First-principles data

Within r2SCAN+rVV10, harmonic, at constant volume, MoHg2Se2 [R3m] is found to have a harmonic heat capacity CV at 298 K (r2SCAN) of 118.0 J/(mol K).
Within r2SCAN+rVV10, harmonic, at constant volume, LaCs3I4Br2 [P-4] is found to have a harmonic heat capacity CV at 298 K (r2SCAN) of 247 J/(mol K).
Within r2SCAN+D4, harmonic, at constant volume, H4F5Cl [Cm] is found to have a harmonic heat capacity CV at 298 K (r2SCAN) of 154 J/(mol K).
PtLiH2 [P4/mmm] was studied in r2SCAN, harmonic, at constant volume, where its harmonic heat capacity CV at 298 K (r2SCAN) equals 64.0 J/(mol K).
Within r2SCAN, harmonic, at constant volume, AlSr2SbO6 [I4/m] (element: Sb) is found to have a harmonic heat capacity CV at 298 K (r2SCAN) of 193 J/(mol K).
Within r2SCAN+D4, harmonic, at constant volume, BiLaO2Te [I4mm] is found to have a harmonic heat capacity CV at 298 K (r2SCAN) of 112.5 J/(mol K).
scandium(III) sulfide (Sc2S3) [Immm] was studied in r2SCAN+rVV10, harmonic, at constant volume, where its harmonic heat capacity CV at 298 K (r2SCAN) equals 111.5 J/(mol K).
Within r2SCAN+rVV10, harmonic, at constant volume, ternary skutterudite Ge3Ir2Se3 [R-3] (element: Ge) is found to have a harmonic heat capacity CV at 298 K (r2SCAN) of 185.6 J/(mol K).